We ran r²SCAN on monoclinic Sc₆AuGa₃ [P2₁/m] and found that its states at Fermi level with spin-orbit coupling is 0.59 per eV per atom.
When hexagonal Mn₂AuN [P6₃/mmc] is calculated with r²SCAN, the states at Fermi level with spin-orbit coupling is 0.36 per eV per atom.
When orthorhombic Pb₂AlSnS₅ [Cmc2₁] is calculated with r²SCAN, the states at Fermi level with spin-orbit coupling is 0.27 per eV per atom.
When tetragonal Fe₂AuAl₃ [P4/mmm] is calculated with r²SCAN, the states at Fermi level with spin-orbit coupling is 0.48 per eV per atom.
When La2AgZn3Sn4 [P-4m2] is calculated with r²SCAN, the states at Fermi level with spin-orbit coupling is 0.25 per eV per atom.
We ran r²SCAN on Sr5Ga2Bi [I4/mcm] and found that its states at Fermi level with spin-orbit coupling is 0.38 per eV per atom.
We ran r²SCAN on Ag2Au3Sn2 [P-1] and found that its states at Fermi level with spin-orbit coupling is 0.30 per eV per atom.
When orthorhombic Zr₄RhPt [Cmmm] is calculated with r²SCAN, the states at Fermi level with spin-orbit coupling is 0.62 per eV per atom and the cohesive energy with spin-orbit coupling is 6.13 eV/atom.